First-principles data

Crystal & Symmetry & Case & Method & Remark & Result \\
\hline
LiLaC$_{2}$O$_{6}$ & C2/c & - & r2SCAN meta-GGA & - & mean on site force constant (Li) 89 N/m; mean on site force constant (La) 183 N/m; mean on site force constant (C) 899 N/m; mean on site force constant (O) 394 N/m \\
Rh2InSi & P4/mmm & - & r2SCAN meta-GGA & - & states at the Fermi level per eV per atom of its element (Rh 4d) 0.34; states at the Fermi level per eV per atom of its element (In 5s) 0.034; states at the Fermi level per eV per atom of its element (In 5p) 0.16; states at the Fermi level per eV per atom of its element (Si 3p) 0.15 \\
BiMg$_{2}$CaP & P3m1 & - & r²SCAN+rVV10 & - & gap slope with pressure -19.3 meV/GPa; calculated gap slope with log volume 0.95 eV; calculated least direct gap slope with log volume -3.33 eV; hydrostatic bulk modulus 49.1 GPa \\
silicon monotelluride & Cmc2$_{1}$ & - & r²SCAN+rVV10 & - & elastic constant (C11) 113 GPa; elastic constant (C12) 20.9 GPa; elastic constant (C13) 4.8 GPa; elastic constant (C22) 27.2 GPa; elastic constant (C23) 6.1 GPa; elastic constant (C33) 101 GPa \\
ZrTi5Ru4 & P4/mmm & - & r2SCAN meta-GGA & - & absorption of a small sphere in water (400 to 700 nm) 7.8 μm²/μm³; absorption of a small sphere in water (700 to 1350 nm) 3.7 μm²/μm³ \\
Mo$_{3}$Ga (110) (Pm$\bar{3}$n) grown on BaTiO$_{3}$ (010) (Amm2) & - & - & r²SCAN+rVV10 & - & shortest distance across 1.90 Å; interface dipole 0.10 eV \\
ordered Ba$_{0.5}$Sr$_{0.5}$O$_{2}$ & C2/m & (001) slab, outermost layer O, subsurface Ba, from the bulk band edges & HSE06 hybrid DFT & - & surface electron affinity -0.8 eV \\
Hf4AlP & P4/mcc & (111) surface & r2SCAN meta-GGA & - & surface energy 2.2 J/m2 \\
PtSiSb & Pbca & - & AM05 & - & calculated gap between filled and empty levels 0.100 eV \\
BiGaRbH & P3m1 & - & MS2 & - & volume 28 Å³/atom \\
NiScC$_{2}$ & Amm2 & - & r2SCAN meta-GGA & - & shear modulus 104 GPa; Young's modulus 263 GPa; Poisson ratio 0.26; density 5.01 g/cm³; hydrostatic bulk modulus 167 GPa; universal anisotropy index 0.78 \\
Er$_{3}$SmS$_{6}$ & P2$_{1}$/m & - & r2SCAN meta-GGA & - & static permittivity 16 \\
Ca$_{5}$Si$_{2}$N$_{6}$ & C2/m & at 600 K & r2SCAN meta-GGA & - & lattice thermal conductivity 1.5 W/(m K); isotopically pure lattice thermal conductivity 1.5 W/(m K); lattice thermal conductivity in 100 nm grains 1.5 W/(m K); lattice thermal diffusivity 0.56 mm²/s; isochoric heat capacity 2.68 MJ/(m³ K); heat capacity weighted anharmonic linewidth percent of frequency 7.1 \\
Mo3Te2Se4 & P3m1 & - & r²SCAN+rVV10 & - & nearest neighbours (Mo–Se) 2.54 Å; nearest neighbours (Mo–Te) 2.69 Å \\
NiPt$_{3}$Fe$_{4}$ & P4/mmm & - & PBEsol+SOC & - & density of states within about 0.2 eV of the Fermi level 0.735 states/eV per atom; largest spin moment on one atom 2.796 μB; largest orbital moment on one atom, in size 0.064 μB \\
Ca2Cu2Ga & Immm & (101) surface, ending in half a plane of Cu over Ca & r2SCAN meta-GGA & - & tensile surface stress averaged over directions 0.9 N/m \\
Pt$_{2}$NaSe$_{3}$ & R$\bar{3}$m & - & r2SCAN meta-GGA & - & lowest optical phonon at the zone centre (negative if imaginary) 61.91 cm⁻¹ \\
TiSi$_{2}$ (111) (Fddd) grown on MoSe$_{2}$ (0001) (P6$_{3}$/mmc) & - & - & r²SCAN+rVV10 & - & shortest distance across 2.92 Å; interface dipole -0.01 eV \\
Mg$_{3}$Si$_{4}$O$_{12}$ & Cc & - & HSE06 hybrid DFT & - & calculated least direct gap 5.52 eV; calculated band gap with spin-orbit coupling 5.52 eV \\
RuScLaO$_{6}$ & P312 & - & r2SCAN meta-GGA & - & states at the Fermi level 0.42 per eV per atom \\
ordered Sn$_{0.5}$Si$_{0.5}$O$_{2}$ & I4$_{1}$md & - & rigid-ion Morse (force field) & doubtful: the cell and its end members may not have kept one structure & energy of mixing from SiO2 and SnO2 in the P42/mnm structure 109.0 meV/atom \\
Bi$_{4}$PaLaSr$_{2}$ & P2/m & - & r²SCAN+rVV10 & - & nearest neighbours (Pa–Bi) 3.11 Å; nearest neighbours (La–Bi) 3.28 Å; nearest neighbours (Sr–Bi) 3.34 Å \\
AuGaOS & P21/c & - & r2SCAN meta-GGA & - & mean distance from the Au site to its 6 nearest neighbours 2.772 Å \\
MgCl$_{2}$ (0001) (P$\bar{3}$m1) grown on Mg$_{2}$Sn (111) (Fm$\bar{3}$m) & - & - & r²SCAN+rVV10 & - & work of separation 0.174 J/m²; shortest distance across 3.24 Å; interface dipole -0.446 eV \\